Computed values

Formula & Space group & Method & Remark & Total magnetic moment per formula unit [μB] \\
\hline
BaNbMnAs$_2$ & #119 & MS2 & another spin order may be lower & 2.11 \\
arsenic(V) sulfide & #43 & DFT-HSE06 & - & 0.00 \\
CaB2O4 & Pbcn & DFT-PBEsol & - & 0.00 \\
VFeNi$_2$ & #123 & rMS-RPBEl & doubtful & 0.88 \\
La$_2$Co$_4$GeSb$_3$ & #115 & DFT (LDA) & another spin order may be lower & 1.56 \\
NbFeSb & F-43m & MS2 & - & 0.00 \\
Li$_2$CuAlSi$_2$ & #115 & DFT-r2SCAN & - & 0.00 \\
Eu$_2$ReB$_2$ & #62 & PBE+U & another spin order may be lower & 14.43 \\